| Compound | Symmetry | Theory | Remark | Result |
|---|---|---|---|---|
| Ba$_{2}$LaAg$_{5}$S$_{6}$ | C2/m | r2SCAN with spin–orbit coupling | - | Seebeck coefficient S (undoped, DOS scattering, 900 K) -845 μV K⁻¹ |
| AlGeP | P3m1 | HSE06 with spin–orbit coupling | - | Seebeck coefficient S (undoped, DOS scattering, 600 K) 509 μV K⁻¹; Seebeck coefficient S (undoped, DOS scattering, 900 K) 287 μV K⁻¹ |
| Sr$_{3}$Zn$_{2}$P$_{4}$ | C2/m | HSE06 with spin–orbit coupling | - | Seebeck coefficient S (undoped, DOS scattering, 300 K) 246 μV K⁻¹; Seebeck coefficient S (undoped, DOS scattering, 600 K) 100 μV K⁻¹; Seebeck coefficient S (undoped, DOS scattering, 900 K) 45 μV K⁻¹ |
| Ba$_{3}$V$_{2}$Se$_{8}$ | R-3m | HSE06 with spin–orbit coupling | - | Seebeck coefficient S (undoped, DOS scattering, 900 K) 830 μV K⁻¹ |
| Pb$_{6}$S$_{5}$ | C2/m | r2SCAN with spin–orbit coupling | The undoped crystal's own electrons and holes change the coefficient by 10 μV/K or more up to 10²⁰ per cm³ at 300 K, up to 10²⁰ at 600 K and up to 10²¹ at 900 K, and the second set's often at heavier doping and lower temperature too. Those values, of which some even have their sign reversed, hang on the overlap, and on giving electrons and holes the same relaxation time. r2SCAN can close a real gap. HSE06 gives these bands no gap | Seebeck coefficient S (undoped, DOS scattering, 300 K) 15 μV K⁻¹; Seebeck coefficient S (undoped, DOS scattering, 600 K) 20 μV K⁻¹; Seebeck coefficient S (undoped, DOS scattering, 900 K) 22 μV K⁻¹ |
| chalcopyrite AgInS$_{2}$ | - | r2SCAN with spin–orbit coupling | The undoped crystal's own electrons and holes change the coefficient by 10 μV/K or more up to 10¹⁸ per cm³ at 900 K, and the second set's often at heavier doping and lower temperature too. Those values hang on the gap, and on giving electrons and holes the same relaxation time. r2SCAN usually makes a gap too narrow. HSE06 gives these bands a gap of 1.48 eV | Seebeck coefficient S (undoped, DOS scattering, 600 K) -675 μV K⁻¹; Seebeck coefficient S (undoped, DOS scattering, 900 K) -438 μV K⁻¹ |
| TlTbSe$_{2}$ | R-3m | r2SCAN with spin–orbit coupling | - | Seebeck coefficient S (undoped, DOS scattering, 900 K) 765 μV K⁻¹ |
| Al$_{5}$C$_{3}$N | P6$_{3}$/mmc | r2SCAN with spin–orbit coupling | - | Seebeck coefficient S (undoped, DOS scattering, 900 K) -1018 μV K⁻¹ |